Calculated properties

When C17H10ClF4N3 [P-1] is calculated with HSE, the calculated band-gap energy is 3.86 eV.
When Mg6Ir2Pt [P-3m1] is calculated with r²SCAN, the K0 is 96 GPa.
When SrPd4Zn8 [I4/mmm] is calculated with r²SCAN, the Drude plasma energy ħΩ_p is 5.93 eV, the rms electron group velocity at EF is 7.65 ×10⁵ m/s, the ρ·λ is 11.4 ×10⁻¹⁶ Ω m², the minimum plasma energy ħω_p is 4.09 eV, the largest principal value of ωp is 6.67 eV and the ρ0λ along the best axis is 9.20 ×10⁻¹⁶ Ω m².
When BaYb2Mo4O16 [C2/c] is calculated with r²SCAN shifted to the HSE06 gap, the static index of refraction (electronic only) is 1.95, the high-frequency dielectric constant is 3.82, the refractive index at 589 nm is 1.98, the double refraction at long wavelengths is 0.016, the birefringence Δn at 589 nm is 0.016 and the Abbe value is 47.